Calculated properties

Task: estimate the r2SCAN+rVV10 result for a-TiO2–ZrO2 (65 mol% TiO2, 35 mol% ZrO2) (remark: a learned potential made the glass).
Answer: specific heat capacity in the harmonic approximation at 100 K 0.211 kJ/(kg K), specific heat capacity in the harmonic approximation at 150 K 0.342 kJ/(kg K), specific heat capacity in the harmonic approximation at 200 K 0.446 kJ/(kg K), specific heat capacity in the harmonic approximation at 250 K 0.523 kJ/(kg K), specific heat capacity in the harmonic approximation at 300 K 0.580 kJ/(kg K) and specific heat capacity in the harmonic approximation at 400 K 0.654 kJ/(kg K)

Q: What does r2SCAN + spin-orbit coupling give for holes in CuP2 (space group P21/c) (remark: The undoped crystal's own electrons and holes change the coefficient by 10 μV/K or more up to 10¹⁸ per cm³ at 900 K, and the second set's often at heavier doping and lower temperature too. Those values hang on the gap, and on giving electrons and holes the same relaxation time. r2SCAN usually makes a gap too narrow. HSE06 gives these bands a gap of 1.52 eV)?
A: The absolute Seebeck coefficient S(T = 600 K) at doping level N = 1e+18 cm⁻³ is 690 μV/K, the absolute Seebeck coefficient S(T = 600 K) at doping level N = 1e+19 cm⁻³ is 492 μV/K, the absolute Seebeck coefficient S(T = 600 K) at doping level N = 1e+20 cm⁻³ is 297 μV/K and the absolute Seebeck coefficient S(T = 600 K) at doping level N = 1e+21 cm⁻³ is 120 μV/K.

Q: What does r2SCAN meta-GGA give for KAu(IO3)4 (space group P1)?
A: The n(K 3p) per atom summed over filled states is 6.0, the centre of gravity of the occupied K 3p states with respect to the top of the valence band is -10.49 eV, the n(Au 5d) per atom summed over filled states is 8.8, the centre of gravity of the occupied Au 5d states with respect to the top of the valence band is -3.39 eV, the n(I 5p) per atom summed over filled states is 2.3 and the centre of gravity of the occupied I 5p states with respect to the top of the valence band is -4.83 eV.

Q: What does r2SCAN meta-GGA give for tetragonal Li2BaZrF8 (space group #82)?
A: The energy above hull (E_hull) is 51 meV per atom, the cohesive energy is 5.29 eV per atom and the mass per unit volume is 4.17 g/cc.

Task: estimate the r2SCAN meta-GGA result for tetragonal CaLa2YRh (space group #123).
Answer: L* 78, a* value 0.00, CIELAB yellow-blue coordinate b* 7 and C* value in CIELAB color space 7

Q: What does r2SCAN meta-GGA give for tetragonal BaIr2B2 (space group #139)?
A: The B quadrupolar coupling constant CQ (absolute value) is 1.26 MHz and the highest pure quadrupole resonance frequency of boron is 0.628 MHz.

Q: What does r2SCAN meta-GGA give for Mg5SnO4(BO3)2 (space group C2/m)?
A: The n(Sn 5s) per atom summed over filled states is 0.7, the centre of gravity of the occupied Sn 5s states with respect to the top of the valence band is -6.33 eV, the n(Sn 5p) per atom summed over filled states is 0.9, the centre of gravity of the occupied Sn 5p states with respect to the top of the valence band is -3.56 eV, the n(B 2p) per atom summed over filled states is 1.0 and the centre of gravity of the occupied B 2p states with respect to the top of the valence band is -4.23 eV.

Q: What does HSE06 + spin-orbit coupling give for electrons in Li2In2SiS6 (space group Cc)?
A: The absolute Seebeck coefficient S(T = 900 K) at doping level N = 1e+18 cm⁻³ is -524 μV/K, the absolute Seebeck coefficient S(T = 900 K) at doping level N = 1e+19 cm⁻³ is -328 μV/K and the absolute Seebeck coefficient S(T = 900 K) at doping level N = 1e+20 cm⁻³ is -149 μV/K.

Q: What does PET-OMat-S (machine-learned potential) give for orthorhombic Al4PAsSb2 (space group #25)?
A: The lowest zone-center optical phonon frequency (negative if imaginary) is 57.66 cm^-1, the mean phonon thermal conductivity κph at a temperature of 300 K is 20.26 W/(m K) and the mean κ_lat of the monoisotopic crystal at T = 300 K is 20.48 W/(m K).

Task: estimate the GGA-PBEsol result for hexagonal ZrAuZn4 (space group #191).
Answer: lowest zone-center optical phonon frequency (negative if imaginary) 67.69 cm^-1

Q: What does r2SCAN meta-GGA give for the (110) surface of Sr2Pt2In (space group C2/c) (ending in half a plane of Sr over Pt)?
A: The surface relaxation Δz of the outer Sr atoms (relative to the slab center, outward positive) is -0.18 Å.

Task: estimate the r2SCAN meta-GGA result for trigonal Cr4Zn2CN (space group #164).
Answer: normalized volume derivative of the magnetic moment, (V/M)(dM/dV) 1.93 and bulk modulus 132 GPa

Task: estimate the r2SCAN+rVV10 result for cubic Cs2KAmCl6 (space group #225).
Answer: enthalpy of formation -2.38 eV per atom

Q: What does HSE06 hybrid DFT give for tetragonal ScPt2Zn (space group #139)?
A: The calculated Eg is 0.00 eV.

Task: estimate the r2SCAN meta-GGA result for triclinic Fe2CrSe4 (space group #2).
Answer: average net Bader charge per Fe atom 1.02 e, average net Bader charge per Cr atom 1.25 e and average net Bader charge per Se atom -0.82 e

Q: What does r2SCAN with HSE06 band edges give for a hafnium-site vacancy (V_Hf) in monoclinic KHfS2F (space group #11)?
A: The unpaired electron count at charge +3 is 1, the unpaired electron count at charge +2 is 0.00, the unpaired electron count at charge +1 is 1, the unpaired electron count at charge 0 is 0.00, the unpaired electron count at charge -2 is 0.00 and the unpaired electron count at charge -4 is 0.00.